formula; symmetry; functional; states at the Fermi level [per eV per atom]
Ga₂Ir₃Mg₂; R3̄m, rhombohedral; DFT-r2SCAN; 0.42